Calculated properties

| formula | space group | functional | result |
|---|---|---|---|
| orthorhombic Co2WSi2 | Fmmm, #69 | HSE06 | cell volume V 239.1 Å³; number of atoms in the cell 20 |
| tetragonal HfZrTi2Pd4Cu4Ga4 | I-42m, #121 | PBEsol | cell volume V 468.1 Å³; number of atoms in the cell 32; volume per atom 14.63 Å³ |
| WNbS4 | P-6m2 | PBE+D3(BJ) | cell volume V 108.0 Å³; number of atoms in the cell 6 |
| K2CuP | Cmcm | HSE06 | cell volume V (16 atoms) 426.1 Å³ |
| orthorhombic Sb2GeO5 | Cmc2_1, #36 | SG4 | cell volume V 446.1 Å³; number of formula units Z 4 |
| cubic Cd4As2I3 | Pa-3, #205 | PBEsol | cell volume V 2178 Å³; number of formula units Z 8 |
| InGaAlN3 | P3m1 | PET-OMat-S (machine-learned potential) | cell volume V (6 atoms) 76.54 Å³; volume per atom 12.76 Å³ |
| HfAu2 | I4/mmm | vdW-DF-cx | cell volume V (Z = 2) 107.9 Å³; volume per atom 17.99 Å³ |
| gamma-gallium(II) selenide | - | PET-OMAD-S+D3(BJ) (machine-learned potential) | cell volume V (hexagonal axes, Z = 6) 274.2 Å³; volume per atom 22.85 Å³ |
| monoclinic AlGa3S4Se2 | Cm, #8 | PET-OMat-S (machine-learned potential) | cell volume V 514.4 Å³; number of atoms in the cell 20 |
| tetragonal Ra2SH2 | I4/mmm, #139 | PET-MAD-S 1.6 (machine-learned potential) | cell volume V 254.8 Å³; number of atoms in the cell 10 |
| 4H-silicon carbide | - | GFN1-xTB (tight binding) | cell volume V 90.36 Å³; number of atoms in the cell 8 |
| tetragonal CuHf2Sb3 | P-4m2, #115 | PBEsol | cell volume V (Z = 1) 126.3 Å³ |
| orthorhombic CaSF | Cmce, #64 | r²SCAN | cell volume V (Z = 8) 412.1 Å³ |
| monoclinic Lu3InSe6 | P2_1/m, #11 | r²SCAN+rVV10 | cell volume V (20 atoms) 484.8 Å³ |
| Fe6Co6PtNi | P4mm | MACE-MPA-0 (machine-learned potential) | cell volume V 167.1 Å³; number of formula units Z 1 |
| orthorhombic Ag2HgCdF8 | F222, #22 | r²SCAN | cell volume V (48 atoms) 656.2 Å³ |
| trigonal YFeSbO6 | P312, #149 | r²SCAN+U | cell volume V (9 atoms) 111.3 Å³; volume per atom 12.37 Å³ |
| monoclinic BiNbO4 (bismuth niobate) | Cc, #9 | r²SCAN | cell volume V 437.0 Å³; number of atoms in the cell 24 |
| tetragonal W3Mo | I4/mmm, #139 | PBEsol | cell volume V 249.7 Å³; number of atoms in the cell 16 |
| AgMgIn2V3O12 | C2/c | PBEsol | cell volume V (Z = 4) 1026 Å³ |
| monoclinic ZnPdPtSi2 | C2, #5 | r²SCAN+SOC | cell volume V (Z = 2) 160.1 Å³ |
| monoclinic MnSnF4 | Cc, #9 | r²SCAN | cell volume V (Z = 4) 341.5 Å³ |
| triclinic Bi16TiSi11O47(O2) | P1, #1 | HSE06 | cell volume V (Z = 1) 1140 Å³; volume per atom 14.80 Å³ |
| rhombohedral Ca6PAs3 | R-3m, #166 | PBEsol | cell volume V (hexagonal axes) 928.4 Å³; number of atoms in the cell 30 |
| L12 ScAl3 | Pm-3m | r²SCAN | cell volume V (Z = 1) 68.23 Å³; volume per atom 17.06 Å³ |
| tetragonal strontium nickel tungstate | - | PET-OMat-S (machine-learned potential) | cell volume V 255.8 Å³; number of formula units Z 2; volume per atom 12.79 Å³ |
| YSc2N3 | Pmmn | PET-OMAD-S (machine-learned potential) | cell volume V (Z = 2) 146.4 Å³ |
| fluorite europium difluoride | - | revPBE+D3 | cell volume V (12 atoms) 203.8 Å³ |
| hexagonal ZrGa2 | P6/mmm, #191 | HSE06 | cell volume V 53.17 Å³; number of atoms in the cell 3; volume per atom 17.72 Å³ |
| NiAg2Cu2Al5 | Cm | PBEsol | cell volume V 295.1 Å³; number of atoms in the cell 20; volume per atom 14.75 Å³ |
| tetragonal Pb5SnSe6 | P4/mmm, #123 | HSE06 | cell volume V (Z = 1) 348.5 Å³ |